DFT results

1L WS2/IrO2(110) interface by r2SCAN+rVV10 with HSE06 band edges (remark: this method failed a lab check: a barrier's change between two contacts, against spectra) -> n-type SBH 1.52 eV, p-type SBH 0.548 eV
MgZn3Te4 (I-42m) by full matrix elements in PBEsol, on HSE06's bands -> mobility of electrons from a full-matrix-element calculation 870 cm²/(V s)
Au3CaBa (#63) by DFT-r2SCAN -> real part of the dielectric constant at a wavelength of 633 nm -3.8, imaginary permittivity ε″ at 633 nm 11
wurtzite InSb, uniaxial strain ∥ [0001]: +0.75% by DFT-PBEsol -> lowest zone-center optical phonon frequency (negative if imaginary) 29.10 cm-1
PaP2 (P4/nmm) by DFT-r2SCAN -> mean imaginary part of the interband dielectric function from 800 to 2500 nm 17
La3BiO (R-3m), Ge substituting for Bi, 1 in 7 by PET-MAD-S 1.6 (machine-learned potential) -> energy of substitution 0.38 eV
GaSr3N3 (#176) by DFT-r2SCAN -> heat of formation -0.81 eV/atom
orthorhombic OsB2 (#59), (0 1 0) slab, outermost layer a half-occupied layer of Os, subsurface B by DFT-r2SCAN -> surface relaxation Δz of the outer Os atoms (relative to the slab center, outward positive) -0.35 angstrom
tetragonal Si3Ge(210) [diamond structure (310)] covered by TaN(10-10) (P-6m2) by r2SCAN+rVV10 -> closest atomic contact across the interface 1.80 angstrom, interface dipole Δ 0.74 eV
InAuZr2 (#123) by DFT-r2SCAN -> NN Zr–Au separation 2.97 angstrom, first-neighbor distance r(In–In) 3.14 angstrom
Ga3CuBa (#107) by DFT-r2SCAN -> ρ(300 K) 23.7 μΩ·cm
AlF3 (#63), Mg_Al center, site 4a: 0 0 0 by r2SCAN with HSE06 band edges (remark: further charges may be stable) -> no. of unpaired electrons for defect charge 0 1, no. of unpaired electrons for defect charge -1 0.00
KSeO2Cl (P21/m) by DFT-r2SCAN -> unsigned quadrupole coupling constant (QCC) of O 7.21 MHz, frequency of the uppermost O NQR line 1.97 MHz
AlSrF5 (#14), Sr_i center by r2SCAN with HSE06 band edges (remark: further charges may be stable) -> emission FWHM at 300 K for hole capture in charge state +1 0.65 eV
BaGeTeO6 (P-6c2) by DFT-r2SCAN -> ordinary refractive index 1.841, nc 1.731
tetragonal MnO2(100) covered by hexagonal SrCuAs(10-10) by r2SCAN+rVV10 -> W_sep 1.90 J m⁻², closest atomic contact across the interface 1.78 angstrom, interface dipole Δ -3.49 eV